Simulation summary

According to r²SCAN, BaPd2Zn2 (space group I4/mmm) has a unit-cell volume of 212.0 Å³, a number of formula units Z of 2 and a volume per atom of 21.20 Å³.
At the r²SCAN level, 2H-NbSe2 (space group P63/mmc) shows a volume of the unit cell (6 atoms) of 141.1 Å³.
At the AM05 level, Pd2YAs2 (space group P-3m1, #164) shows a unit cell volume (Z = 1) of 95.16 Å³.
According to GGA-PBEsol, Ga5InN6 (space group Cm, #8) has a volume of the unit cell of 288.1 Å³, a number of formula units Z of 2 and a volume per atom of 12.00 Å³.
At the PET-OMat-S (machine-learned potential) level, In2Te (space group Cmcm, #63) shows a cell volume (12 atoms) of 385.8 Å³ and a volume per atom of 32.15 Å³.
At the r²SCAN level, lithium aluminum disulfide (space group P3m1, #156) shows a cell volume of 68.92 Å³, a number of formula units Z of 1 and a volume per atom of 17.23 Å³.
At the WC level, Y2SiS (space group R-3m, #166) shows a volume of the conventional unit cell (hexagonal axes, Z = 3) of 267.5 Å³ and a volume per atom of 22.29 Å³.
According to MACE-MPA-0 (machine-learned potential), Mo3Ru3AgAl (space group Pmm2) has a unit cell volume of 119.7 Å³ and a number of atoms in the cell of 8.
According to MACE-MPA-0 (machine-learned potential), Ru2YSiP (space group I4mm, #107) has a unit cell volume of 163.7 Å³, a number of atoms in the cell of 10 and a volume per atom of 16.37 Å³.
At the GGA-PBEsol level, bismuth nickel oxide (space group R3c, #161) shows a cell volume (hexagonal axes) of 333.1 Å³ and a number of formula units Z of 6.
According to PET-OMat-S (machine-learned potential), Sr4Ir4Ga2SiGe (space group I4mm) has a unit-cell volume of 571.0 Å³ and a number of formula units Z of 2.
According to r²SCAN, ZrY2O5 (space group Pnma, #62) has a unit cell volume (Z = 4) of 436.5 Å³.